## Al2AgTi [P4mm, #99]
AM05 results
cell volume per atom: 16 Å3/atom

## Cu3Sr2BaO6 [P4/mmm, #123]
r²SCAN+U results
barium electric field gradient (V_zz): -26.8 ×10²¹ V/m²
asymmetry parameter η of the Ba EFG tensor: 0.00
magnitude of the Ba quadrupole coupling constant: 153 MHz
highest Ba NQR frequency: 76.4 MHz
strontium electric field gradient (V_zz): 3.60 ×10²¹ V/m²
asymmetry parameter η of the Sr EFG tensor: 0.02

## TiAlMg30O32 [P4/mmm, #123]
r²SCAN+U results
conduction-band effective mass: 0.37 m₀

## bixbyite In2O3 [Ia-3], C on O's site next to Mg on In's site
PBE0 results
remark: C_O–Mg_In(+5) may not be converged; C_O(+6) may not be converged
pairing energy for (C_O–Mg_In)[5+] from C_O[6+] + Mg_In[1−] (> 0 is attractive): 3.42 eV